DFT results

According to r2SCAN+rVV10 with HSE06 band edges, a film of tetragonal CuBSe$_2$(101) on tetragonal Ga$_2$AsP(112) [zincblende (110)] has a valence band offset E$_v$(film) − E$_v$(substrate) of 0.05 eV and a conduction band offset E$_c$(film) − E$_c$(substrate) of 0.64 eV.

According to r2SCAN, the 189Os Mössbauer spectrum of Os2Si3 (Pbcn) has a mean isomer shift δ (vs. ¹⁸⁹Ir source) of 0.56 mm/s.